Calculated properties

r2SCAN+rVV10 with HSE06 band edges gives cubic Rb₂O(110) covered by rhombohedral CaCN₂(11-20), lattice match 3 a valence offset (film less substrate) of -0.709 eV and a conduction offset (film less substrate) of 1.40 eV.
r2SCAN+rVV10 with HSE06 band edges predicts that Pnma AlO2H(100) on P21/c La2SiO5(010) has a valence offset (film less substrate) of -0.06 eV and a conduction offset (film less substrate) of 1.55 eV.
r2SCAN+rVV10 with HSE06 band edges predicts that palmierite-type Sr₃V₂O₈(01-12) covered by tetragonal CdZnTe₂(100) [zincblende (110)] has a valence offset (film less substrate) of 2.79 eV and a conduction offset (film less substrate) of -0.913 eV.
r2SCAN+rVV10 with HSE06 band edges predicts that orthorhombic K₂SO₄(100) covered by hexagonal MoS₂(0001) has a valence offset (film less substrate) of 0.534 eV and a conduction offset (film less substrate) of -5.60 eV.
r2SCAN+rVV10 with HSE06 band edges gives cubic AlP(110) covered by rhombohedral double perovskite Ba₂BiSbO₆(10-11) a valence offset (film less substrate) of 0.32 eV.
r2SCAN+rVV10 with HSE06 band edges gives P42/nmc HfO2(100) on F-43m SiC(110) a valence offset (film less substrate) of -3.21 eV and a conduction offset (film less substrate) of 0.873 eV. Experiment gives the interface of HfO2 with SiC (4H) a conduction band offset of 1.1 eV (HfO2's edge is the higher). Experiment gives the interface of SiC with HfO2 (amorphous) a valence band offset of 1.74 eV (in size, film, approximate).
r2SCAN+rVV10 with HSE06 band edges predicts that cubic CdS(110) covered by rhombohedral LaSb₅O₁₂(10-14) has a valence offset (film less substrate) of -1.38 eV and a conduction offset (film less substrate) of 1.22 eV.
r2SCAN+rVV10 with dielectric-dependent hybrid r2SCAN band edges gives cubic Ge(100) covered by tetragonal ZnSiAs₂(100), lattice match 3 (remark: this method missed its lab check) a valence offset (film less substrate) of -0.46 eV and a conduction offset (film less substrate) of 0.70 eV.
r2SCAN+rVV10 with HSE06 band edges predicts that tetragonal InGaP₂(001) [zincblende (100)] covered by hexagonal ZnS(10-10) [4H polytype] has a valence offset (film less substrate) of -0.94 eV and a conduction offset (film less substrate) of 0.72 eV.
r2SCAN+rVV10 with HSE06 band edges predicts that orthorhombic CaZrO₃(010) covered by rock-salt NiO(100) has a valence offset (film less substrate) of 0.99 eV and a conduction offset (film less substrate) of -0.02 eV.
r2SCAN+rVV10 with HSE06 band edges gives monoclinic TaON(11-1) covered by monoclinic Y₂Si₂O₇(110) a valence offset (film less substrate) of -1.75 eV and a conduction offset (film less substrate) of 1.79 eV.
r2SCAN+rVV10 with HSE06 band edges gives hexagonal InGaO₃(11-20) covered by tetragonal BaZrN₂(001) a valence offset (film less substrate) of 1.07 eV and a conduction offset (film less substrate) of -0.25 eV.
r2SCAN+rVV10 with HSE06 band edges gives half-Heusler LiAlGe(110) covered by hexagonal WSe₂(0001) a valence offset (film less substrate) of -1.12 eV and a conduction offset (film less substrate) of -0.03 eV.
r2SCAN+rVV10 with HSE06 band edges gives hexagonal CdS(10-10) covered by rhombohedral AgInO₂(01-12) a valence offset (film less substrate) of -0.16 eV and a conduction offset (film less substrate) of -0.74 eV.
r2SCAN+rVV10 with HSE06 band edges predicts that C2/c Lu2SiO5(20-1) on Pnma SnSe(100) has a valence offset (film less substrate) of -2.94 eV and a conduction offset (film less substrate) of 2.59 eV.
r2SCAN+rVV10 with HSE06 band edges gives trigonal SrMg₂Sb₂(0001) covered by C54 RuAl₂(001) a valence offset (film less substrate) of 1.27 eV and a conduction offset (film less substrate) of 0.57 eV.